## CdZnS2 (space group #26)
DFT-r2SCAN results
heat capacity per unit mass at constant volume and 298 K: 0.378 J/g·K

## Gd2Mo3O12 (space group #32)
DFT-r2SCAN results
heat capacity per unit mass at constant volume and 298 K: 0.402 J/g·K

## CaTi4(AsO4)6 (space group R-3)
DFT-r2SCAN results
heat capacity per unit mass at constant volume and 298 K: 0.585 J/g·K

## BaCO3 (space group Pmmn)
DFT-r2SCAN results
heat capacity per unit mass at constant volume and 298 K: 0.417 J/g·K

## CaMg3O4 (space group Cmmm)
DFT-r2SCAN results
heat capacity per unit mass at constant volume and 298 K: 0.874 J/g·K

## Sr7CaPt2O12 (space group #155)
DFT-r2SCAN results
heat capacity per unit mass at constant volume and 298 K: 0.370 J/g·K

## NiCoGeO4 (space group Imma)
r2SCAN+U results
heat capacity per unit mass at constant volume and 298 K: 0.515 J/g·K

## InNbO4 (space group #13)
DFT-r2SCAN results
heat capacity per unit mass at constant volume and 298 K: 0.418 J/g·K